First-principles data

compound  space group  functional  remark  result
Mn<sub>3</sub>Sn intermetallic  P6<sub>3</sub>/mmc  PBEsol  -  volume of the conventional unit cell (Z = 2) 106.0 Å³
indium aluminum antimonide InAlSb<sub>2</sub>  I-42d  r2SCAN  -  volume of the conventional unit cell 513.6 Å³; number of formula units Z 4
SrBi2SnO6  R32  PBE  -  volume of the conventional unit cell (hexagonal axes, 30 atoms) 518.8 Å³
HfZrTi<sub>2</sub>Nb<sub>2</sub>N<sub>6</sub>  Amm2  PBEsol  doubtful: it relaxed to a cell whose proportions differ from the given one's by over 8%  volume of the conventional unit cell (24 atoms) 253.4 Å³
potassium silver oxide KAgO<sub>2</sub>  P2/m  r²SCAN-L  -  volume of the conventional unit cell (Z = 1) 63.24 Å³
bismuth tantalate  Cm  SevenNet-l3i5 (machine-learned potential)  -  volume of the conventional unit cell 188.5 Å³; number of atoms in the cell 12
tantalum tungsten selenide TaWSe<sub>4</sub>  P-6m2  r²SCAN+rVV10  -  volume of the conventional unit cell 128.9 Å³; number of atoms in the cell 6
PrThCo<sub>4</sub> intermetallic  R3m  r2SCAN  -  volume of the conventional unit cell (hexagonal axes, Z = 3) 296.8 Å³; volume per atom 16.49 Å³
magnesium mercury zinc selenide Mg<sub>2</sub>HgZn<sub>2</sub>Se<sub>5</sub>  I-4m2  PET-MAD-S 1.6 (machine-learned potential)  -  volume of the conventional unit cell 509.4 Å³; number of formula units Z 2
Sc<sub>5</sub>Co<sub>4</sub>Cu intermetallic  P4/mmm  PET-OMat-S (machine-learned potential)  -  volume of the conventional unit cell (10 atoms) 156.2 Å³
WTiO4  I-4m2  LDA  -  volume of the conventional unit cell (Z = 2) 125.8 Å³; volume per atom 10.48 Å³
bismuth tellurochloride  P6<sub>3</sub>mc  r²SCAN+D4  -  volume of the conventional unit cell (Z = 2) 200.9 Å³; volume per atom 33.48 Å³
copper chromium bromide Cu<sub>2</sub>CrBr<sub>6</sub>  R3  rev-vdW-DF2  -  volume of the conventional unit cell (hexagonal axes, Z = 3) 681.7 Å³
strontium lead bromide SrPb<sub>2</sub>Br<sub>6</sub>  C2/m  rVV10  -  volume of the conventional unit cell 642.3 Å³; number of atoms in the cell 18
In<sub>5</sub>Sn intermetallic  Cmmm  LDA  -  volume of the conventional unit cell 303.8 Å³; number of atoms in the cell 12
thulium silver selenide TmAgSe<sub>2</sub>  Pnma  r2SCAN  -  volume of the conventional unit cell 396.0 Å³; number of atoms in the cell 16; volume per atom 24.75 Å³
cobalt platinum silicide Co<sub>2</sub>PtSi<sub>6</sub>  Immm  SevenNet-l3i5 (machine-learned potential)  -  volume of the conventional unit cell (Z = 2) 247.1 Å³
NiGa<sub>2</sub>Al<sub>6</sub> intermetallic  P-62m  r2SCAN  -  volume of the conventional unit cell 142.3 Å³; number of formula units Z 1
1T-HfS2  P-3m1  LDA  -  volume of the conventional unit cell 62.19 Å³; number of atoms in the cell 3
tantalum vanadium carbide TaVC<sub>2</sub>  P-6m2  RPBE  -  volume of the conventional unit cell 41.19 Å³; number of atoms in the cell 4
strontium niobium oxide SrNbO<sub>2</sub>  Immm  r2SCAN  -  volume of the conventional unit cell 239.4 Å³; number of formula units Z 4
Nb2Ru4Mo3  P-3m1  r2SCAN  -  volume of the conventional unit cell 139.0 Å³; number of atoms in the cell 9
Rb<sub>2</sub>GeSe<sub>3</sub>  C2/m  HSE06  -  volume of the conventional unit cell 863.3 Å³; number of atoms in the cell 24
Ca3Zn2Ga  P4/mmm  rev-vdW-DF2  -  volume of the conventional unit cell (6 atoms) 144.0 Å³